Calculated properties

Task: estimate the GGA-PBEsol result for TlMgSbBr6 [P312] (at 0.5 GPa).
Answer: calculated smallest direct gap 2.600 eV